{"formula": "cubic GeSiO₃", "sg": "Pm-3m", "xc": "MACE-MPA-0 (machine-learned potential)", "unit cell volume (5 atoms) [Å³]": 47.61}